Calculated properties

Crystal; Space group; Method; Result
triclinic C4H6CdO6; P-1, No. 2; r2SCAN+rVV10; "EFG V_zz (Cd) 7.94 ×10²¹ V/m²; asymmetry parameter of the electric field gradient at Cd 0.23"
triclinic Ni8Pd6Cu; P-1, No. 2; DFT-r2SCAN; "EFG V_zz (Cu) -1.05 ×10²¹ V/m²; asymmetry parameter of the electric field gradient at Cu 0.48; magnitude of C_Q(Cu) 5.61 MHz; max. NQR freq. (Cu) 2.91 MHz"
rhombohedral MgFeTi(PO4)3; R3c, No. 161; r2SCAN+U; "EFG V_zz (Mg) -0.97 ×10²¹ V/m²; asymmetry parameter of the electric field gradient at Mg 0.00; magnitude of C_Q(Mg) 4.67 MHz; max. NQR freq. (Mg) 1.40 MHz; EFG V_zz (Fe) 1.57 ×10²¹ V/m²; asymmetry parameter of the electric field gradient at Fe 0.00"
tetragonal Y2InGe2; P4/mbm, No. 127; DFT-r2SCAN; "EFG V_zz (Y) 5.13 ×10²¹ V/m²; asymmetry parameter of the electric field gradient at Y 0.35; EFG V_zz (In) -7.74 ×10²¹ V/m²; asymmetry parameter of the electric field gradient at In 0.00; magnitude of C_Q(In) 144 MHz; max. NQR freq. (In) 24.1 MHz"
Ca2Ga7Ge; P-4m2; DFT-r2SCAN; "EFG V_zz (Ca) 0.55 ×10²¹ V/m²; asymmetry parameter of the electric field gradient at Ca 0.42; magnitude of C_Q(Ca) 0.543 MHz; max. NQR freq. (Ca) 0.114 MHz; EFG V_zz (Ge) -8.52 ×10²¹ V/m²; asymmetry parameter of the electric field gradient at Ge 0.00"
rhombohedral La2MgAlO6; R-3, No. 148; DFT-r2SCAN; "EFG V_zz (La) 6.70 ×10²¹ V/m²; asymmetry parameter of the electric field gradient at La 0.00; magnitude of C_Q(La) 33.4 MHz; max. NQR freq. (La) 7.15 MHz; EFG V_zz (Mg) 0.40 ×10²¹ V/m²; asymmetry parameter of the electric field gradient at Mg 0.00"
orthorhombic InAl4S7; Pmn2_1, No. 31; DFT-r2SCAN; "EFG V_zz (In) 1.93 ×10²¹ V/m²; asymmetry parameter of the electric field gradient at In 0.76; magnitude of C_Q(In) 36.1 MHz; max. NQR freq. (In) 5.72 MHz"
orthorhombic Sc6MgIr5; Immm, No. 71; DFT-r2SCAN; "EFG V_zz (Mg) -0.63 ×10²¹ V/m²; asymmetry parameter of the electric field gradient at Mg 0.40; magnitude of C_Q(Mg) 3.04 MHz; max. NQR freq. (Mg) 0.887 MHz"
K2SiS3; C2/m; r2SCAN+rVV10; "EFG V_zz (Si) -3.59 ×10²¹ V/m²; asymmetry parameter of the electric field gradient at Si 0.72"
tetragonal Ti2NiRu; P4/mmm, No. 123; DFT-r2SCAN; "EFG V_zz (Ti) 1.68 ×10²¹ V/m²; asymmetry parameter of the electric field gradient at Ti 0.82; magnitude of C_Q(Ti) 10.0 MHz; max. NQR freq. (Ti) 1.99 MHz; EFG V_zz (Ni) -1.26 ×10²¹ V/m²; asymmetry parameter of the electric field gradient at Ni 0.07"
tetragonal VCrRh6; P4/mmm, No. 123; DFT-r2SCAN; "EFG V_zz (V) -0.32 ×10²¹ V/m²; asymmetry parameter of the electric field gradient at V 0.00; magnitude of C_Q(V) 0.405 MHz; max. NQR freq. (V) 0.087 MHz; EFG V_zz (Cr) 0.65 ×10²¹ V/m²; asymmetry parameter of the electric field gradient at Cr 0.00"
hexagonal La3Mg3IrIn2; P-62m, No. 189; DFT-r2SCAN; "EFG V_zz (La) 10.9 ×10²¹ V/m²; asymmetry parameter of the electric field gradient at La 0.32; magnitude of C_Q(La) 54.4 MHz; max. NQR freq. (La) 11.5 MHz; EFG V_zz (Mg) 0.27 ×10²¹ V/m²"
orthorhombic BiTaW2O10; Amm2, No. 38; DFT-r2SCAN; "EFG V_zz (Bi) -68.8 ×10²¹ V/m²; asymmetry parameter of the electric field gradient at Bi 0.91; magnitude of C_Q(Bi) 702 MHz; max. NQR freq. (Bi) 109 MHz; EFG V_zz (Ta) -29.5 ×10²¹ V/m²; asymmetry parameter of the electric field gradient at Ta 0.58"
Mg3CrTa3N8; R-3m; DFT-r2SCAN; "EFG V_zz (Mg) -0.16 ×10²¹ V/m²; asymmetry parameter of the electric field gradient at Mg 0.38; magnitude of C_Q(Mg) 0.771 MHz; max. NQR freq. (Mg) 0.225 MHz; EFG V_zz (Cr) -2.05 ×10²¹ V/m²; asymmetry parameter of the electric field gradient at Cr 0.07"
Ca2Ni2GaC; Immm; DFT-r2SCAN; "EFG V_zz (C) -3.69 ×10²¹ V/m²; asymmetry parameter of the electric field gradient at C 0.10"
trigonal MnTeS; P3m1, No. 156; r2SCAN+rVV10; "EFG V_zz (Mn) 0.94 ×10²¹ V/m²; asymmetry parameter of the electric field gradient at Mn 0.00; magnitude of C_Q(Mn) 7.53 MHz; max. NQR freq. (Mn) 2.26 MHz; EFG V_zz (Te) -7.12 ×10²¹ V/m²; asymmetry parameter of the electric field gradient at Te 0.00"
tetragonal VAgSb; P4/nmm, No. 129; DFT-r2SCAN; "EFG V_zz (V) 1.11 ×10²¹ V/m²; asymmetry parameter of the electric field gradient at V 0.00; magnitude of C_Q(V) 1.40 MHz; max. NQR freq. (V) 0.300 MHz; EFG V_zz (Ag) -4.57 ×10²¹ V/m²; asymmetry parameter of the electric field gradient at Ag 0.00"
tetragonal NiPd2Zn4; I4/mmm, No. 139; DFT-r2SCAN; "EFG V_zz (Ni) -1.77 ×10²¹ V/m²; asymmetry parameter of the electric field gradient at Ni 0.00; magnitude of C_Q(Ni) 6.95 MHz; max. NQR freq. (Ni) 3.47 MHz; EFG V_zz (Pd) 1.77 ×10²¹ V/m²; asymmetry parameter of the electric field gradient at Pd 0.00"
monoclinic Ca2IrCu2; C2/c, No. 15; DFT-r2SCAN; "EFG V_zz (Ca) -1.74 ×10²¹ V/m²; asymmetry parameter of the electric field gradient at Ca 0.67; magnitude of C_Q(Ca) 1.72 MHz; max. NQR freq. (Ca) 0.351 MHz; EFG V_zz (Cu) 6.06 ×10²¹ V/m²; asymmetry parameter of the electric field gradient at Cu 0.30"
tetragonal Ti2FeAl2; I4_1/amd, No. 141; DFT-r2SCAN; "EFG V_zz (Ti) 5.49 ×10²¹ V/m²; asymmetry parameter of the electric field gradient at Ti 0.39; magnitude of C_Q(Ti) 32.8 MHz; max. NQR freq. (Ti) 6.92 MHz; EFG V_zz (Fe) 2.09 ×10²¹ V/m²; asymmetry parameter of the electric field gradient at Fe 0.00"
Ba2GaSnN; P21/m; r2SCAN+rVV10; "EFG V_zz (Ga) 15.4 ×10²¹ V/m²; asymmetry parameter of the electric field gradient at Ga 0.70; magnitude of C_Q(Ga) 63.6 MHz; max. NQR freq. (Ga) 34.3 MHz; EFG V_zz (Sn) 9.48 ×10²¹ V/m²; asymmetry parameter of the electric field gradient at Sn 0.09"
LiInSi2O6; C2/c; DFT-r2SCAN; "EFG V_zz (Li) -0.24 ×10²¹ V/m²; asymmetry parameter of the electric field gradient at Li 0.16; magnitude of C_Q(Li) 0.231 MHz; max. NQR freq. (Li) 0.116 MHz; EFG V_zz (In) -3.04 ×10²¹ V/m²; asymmetry parameter of the electric field gradient at In 0.67"
tetragonal TbDyCu2O2Se2; P4mm, No. 99; DFT-r2SCAN; "EFG V_zz (Cu) -0.57 ×10²¹ V/m²; asymmetry parameter of the electric field gradient at Cu 0.32; magnitude of C_Q(Cu) 3.01 MHz; max. NQR freq. (Cu) 1.53 MHz; EFG V_zz (O) 0.88 ×10²¹ V/m²; asymmetry parameter of the electric field gradient at O 0.15"
C3H2AgN3O3; P21/c; r2SCAN+rVV10; "EFG V_zz (Ag) -8.40 ×10²¹ V/m²; asymmetry parameter of the electric field gradient at Ag 0.78"
Er6NiI10; P-1; r2SCAN+rVV10; "EFG V_zz (Ni) -1.23 ×10²¹ V/m²; asymmetry parameter of the electric field gradient at Ni 0.42; magnitude of C_Q(Ni) 4.82 MHz; max. NQR freq. (Ni) 2.48 MHz"
CaLa3Mg4; Pmmm; DFT-r2SCAN; "EFG V_zz (Ca) 1.06 ×10²¹ V/m²; asymmetry parameter of the electric field gradient at Ca 0.09; magnitude of C_Q(Ca) 1.04 MHz; max. NQR freq. (Ca) 0.223 MHz"
monoclinic Ba2CuTeO6; C2/m, No. 12; DFT-r2SCAN; "EFG V_zz (Cu) -16.9 ×10²¹ V/m²; asymmetry parameter of the electric field gradient at Cu 0.02; magnitude of C_Q(Cu) 90.0 MHz; max. NQR freq. (Cu) 45.0 MHz"
hexagonal HfCrSi; P-62m, No. 189; DFT-r2SCAN; "EFG V_zz (Hf) -5.76 ×10²¹ V/m²; asymmetry parameter of the electric field gradient at Hf 0.09; magnitude of C_Q(Hf) 470 MHz; max. NQR freq. (Hf) 101 MHz; EFG V_zz (Cr) 2.03 ×10²¹ V/m²; asymmetry parameter of the electric field gradient at Cr 0.31"
SrRhGe2Si; I4mm; DFT-r2SCAN; "EFG V_zz (Sr) 2.18 ×10²¹ V/m²; asymmetry parameter of the electric field gradient at Sr 0.00; magnitude of C_Q(Sr) 16.1 MHz; max. NQR freq. (Sr) 2.68 MHz; EFG V_zz (Rh) -1.50 ×10²¹ V/m²; asymmetry parameter of the electric field gradient at Rh 0.00"
orthorhombic La3GeP; Pmmn, No. 59; r2SCAN+rVV10; "EFG V_zz (Ge) -3.99 ×10²¹ V/m²; asymmetry parameter of the electric field gradient at Ge 0.97; magnitude of C_Q(Ge) 18.9 MHz; max. NQR freq. (Ge) 2.90 MHz; EFG V_zz (P) 1.49 ×10²¹ V/m²; asymmetry parameter of the electric field gradient at P 0.91"
hexagonal V4C2AsS; P-6m2, No. 187; DFT-r2SCAN; "EFG V_zz (S) 1.82 ×10²¹ V/m²; asymmetry parameter of the electric field gradient at S 0.00; magnitude of C_Q(S) 3.05 MHz; max. NQR freq. (S) 1.52 MHz"
hexagonal Hf5CuPb3; P6_3/mcm, No. 193; DFT-r2SCAN; "EFG V_zz (Cu) 1.59 ×10²¹ V/m²; asymmetry parameter of the electric field gradient at Cu 0.00; magnitude of C_Q(Cu) 8.47 MHz; max. NQR freq. (Cu) 4.23 MHz; EFG V_zz (Pb) 16.1 ×10²¹ V/m²; asymmetry parameter of the electric field gradient at Pb 0.82"